Calculated properties

Compound; Space group; Case; Functional; Remark; Result
Ga7AlO12; P-1; O vacancy, site 2i at 0.45 0.22 0.44; DD-RSH-CAM; further charges may be stable; "(+2/0) thermodynamic transition level above the valence band edge 4.18 eV; (+2/0) thermodynamic transition level below the conduction band edge 1.78 eV"
polonium(IV) oxide; Fm-3m, #225; point defect F(O); DD-RSH-CAM; further charges may be stable; "(+1/−1) thermodynamic transition level above the valence band edge 2.71 eV; (+1/−1) thermodynamic transition level below the conduction band edge 0.12 eV"
non-crystalline AlO (atomic ratio Al:O = 40:60); -; point defect Co(i), site average; HSE06 hybrid DFT; "this method failed its lab check; a learned potential made the glass; often metastable"; "(+3/+2) thermodynamic transition level above the valence band edge -0.10 eV; (+3/+2) thermodynamic transition level below the conduction band edge 5.56 eV"
silicon(IV) selenide; P21/c, #14; point defect P(Si), 4e (0.34, 0.15, 0.72); HSE06 hybrid DFT; -; "(+1/0) thermodynamic transition level above the valence band edge 1.57 eV; (+1/0) thermodynamic transition level below the conduction band edge 1.52 eV; (0/−1) thermodynamic transition level above the valence band edge 1.94 eV; (0/−1) thermodynamic transition level below the conduction band edge 1.15 eV"